First-principles data

formula & space group & method & result \\
\hline
Mn₂RhIr & #123 & r²SCAN & volume of the conventional unit cell 54.24 Å³; number of atoms in the cell 4; volume per atom 13.56 Å³ \\
Ni₂In₂O₅ & #13 & r2SCAN+U & unit-cell volume 404.6 Å³; number of formula units Z 4 \\
Ti₄O₅ & #85 & r²SCAN & cell volume (Z = 2) 180.2 Å³ \\
BaMnFe3O7 & Cc & HSE & cell volume 634.1 Å³; number of atoms in the cell 48 \\
MgY₂S₃ & #164 & TM & volume of the conventional unit cell 118.7 Å³; number of atoms in the cell 6 \\
KSrSmBr6 & P-31c & r2SCAN+rVV10 & unit cell volume 675.7 Å³; number of atoms in the cell 18 \\
GaBN₂ & #26 & GGA-PBEsol & unit cell volume 66.73 Å³; number of formula units Z 2 \\
Re₃Ga & #225 & PET-OMat-S (machine-learned potential) & cell volume 239.0 Å³; number of formula units Z 4; volume per atom 14.93 Å³ \\
CdIn₂TeSSe₂ & #1 & GGA-PBEsol & unit cell volume 203.8 Å³; number of atoms in the cell 7; volume per atom 29.12 Å³ \\
La₆Ru₂Zn & #12 & r²SCAN & unit-cell volume 528.8 Å³; number of formula units Z 2 \\
Zr₄CN₃ & #221 & GGA-PBEsol & unit cell volume (Z = 1) 96.16 Å³ \\
AlSb & F-43m & PET-MAD-S 1.6+D3(BJ) (machine-learned potential) & unit-cell volume 232.6 Å³; number of atoms in the cell 8; volume per atom 29.07 Å³ \\
CaCr(PO₄)₂ & #12 & r2SCAN+U & conventional cell volume 280.6 Å³; number of formula units Z 2 \\
NbTi₂C₂ & #166 & HSE & unit cell volume (hexagonal axes) 183.8 Å³; number of formula units Z 3; volume per atom 12.26 Å³ \\
Cu₃Mg₄ZrO₁₂ & #204 & r²SCAN & cell volume V 397.6 Å³; number of atoms in the cell 40 \\
NaInO₂ & #166 & revPBE+D3 & conventional cell volume (hexagonal axes) 150.0 Å³; number of atoms in the cell 12 \\